{"compound": "Bi3O2Se3", "space_group": "I4/mmm", "method": "r2SCAN+rVV10 shifted to the HSE06 gap", "ordinary refractive index at 589 nm": 4.49, "c-axis refractive index at 589 nm": 3.72}
{"compound": "rhombohedral Pb2EuSbO6", "space_group": "R-3, rhombohedral", "method": "r2SCAN shifted to the HSE06 gap", "ordinary refractive index at 589 nm": 2.30, "c-axis refractive index at 589 nm": 2.24}
{"compound": "monoclinic MnWO4", "space_group": "P2_1/c, monoclinic", "lab value": "MnWO4 (huebnerite, P2/c): refractive index = 2.22 (at 589 nm)", "method": "r2SCAN+U shifted to the HSE06 gap", "refractive index at 10° from [001] at a wavelength of 589 nm": 2.58, "refractive index along the b axis at 589 nm": 2.68, "RI at 589 nm (vibration direction 32° from a)": 3.03}
{"compound": "triclinic CsPuBr2Cl6", "space_group": "P-1, triclinic", "method": "r2SCAN+rVV10 shifted to the HSE06 gap", "refractive index at 589 nm in a direction 34° from the b axis": 1.93, "RI at 589 nm (vibration direction 46° from a)": 2.04, "RI at 589 nm (vibration direction 44° from a)": 2.34}
{"compound": "trigonal ScInMo2O8", "space_group": "P-3m1, trigonal", "method": "r2SCAN+U shifted to the HSE06 gap", "ordinary refractive index at 589 nm": 2.06, "c-axis refractive index at 589 nm": 2.07}
{"compound": "rhombohedral Fr4MnSb2Cl12", "space_group": "R-3m, rhombohedral", "method": "r2SCAN+U+rVV10 shifted to the HSE06 gap", "ordinary refractive index at 589 nm": 1.98, "c-axis refractive index at 589 nm": 1.97}
{"compound": "tetragonal Rb2IF", "space_group": "P4/nmm, tetragonal", "method": "r2SCAN+rVV10 shifted to the HSE06 gap", "ordinary refractive index at 589 nm": 1.67, "c-axis refractive index at 589 nm": 1.65}
{"compound": "C5H8N4O4", "space_group": "Cc", "method": "r2SCAN+rVV10 shifted to the HSE06 gap", "refractive index at 26° from [001] at a wavelength of 589 nm": 1.56, "refractive index along the b axis at 589 nm": 1.64, "RI at 589 nm (vibration direction 45° from a)": 1.79}
{"compound": "C24H30N6O6S4", "space_group": "P-1", "method": "r2SCAN+rVV10 shifted to the HSE06 gap", "refractive index at 589 nm in a direction 9° from the b axis": 1.66, "RI at 589 nm (vibration direction 15° from a)": 1.84, "refractive index at 19° from [001] at a wavelength of 589 nm": 1.97}
{"compound": "rhombohedral Cs6O2BrCl", "space_group": "R3, rhombohedral", "method": "r2SCAN+rVV10 shifted to the HSE06 gap", "ordinary refractive index at 589 nm": 1.79, "c-axis refractive index at 589 nm": 1.78}
{"compound": "monoclinic GdAg3Br6", "space_group": "C2, monoclinic", "method": "r2SCAN+rVV10 shifted to the HSE06 gap", "refractive index at 34° from [001] at a wavelength of 589 nm": 2.06, "refractive index along the b axis at 589 nm": 2.07, "RI at 589 nm (vibration direction 14° from a)": 2.08}
{"compound": "monoclinic MgFe2O4", "space_group": "C2/m, monoclinic", "method": "r2SCAN+U shifted to the HSE06 gap", "refractive index at 589 nm normal to the bc plane": 1.98, "refractive index at 589 nm in a direction 14° from the b axis": 2.25, "refractive index at 14° from [001] at a wavelength of 589 nm": 2.28}
{"compound": "monoclinic Rb2CaThS4", "space_group": "P2/m, monoclinic", "method": "r2SCAN+rVV10 shifted to the HSE06 gap", "refractive index at 35° from [001] at a wavelength of 589 nm": 2.12, "refractive index along the b axis at 589 nm": 2.21, "RI at 589 nm (vibration direction 18° from a)": 2.23}
{"compound": "orthorhombic RbAlCl4", "space_group": "Pnma, orthorhombic", "method": "r2SCAN+rVV10 shifted to the HSE06 gap", "refractive index n_a at 589 nm": 1.63, "refractive index along the b axis at 589 nm": 1.62, "c-axis refractive index at 589 nm": 1.62}
{"compound": "monoclinic Cs3Ca(AsO4)2", "space_group": "C2/m, monoclinic", "method": "r2SCAN shifted to the HSE06 gap", "RI at 589 nm (vibration direction 43° from a)": 0.47, "refractive index along the b axis at 589 nm": 1.68, "refractive index at 35° from [001] at a wavelength of 589 nm": 1.74}
{"compound": "triclinic CuMoC2O4NH5", "space_group": "P-1, triclinic", "method": "r2SCAN shifted to the HSE06 gap", "refractive index (589 nm, nearly ⊥ bc plane)": 1.78, "refractive index at 589 nm in a direction 13° from the b axis": 1.87, "refractive index at 5° from [001] at a wavelength of 589 nm": 1.94}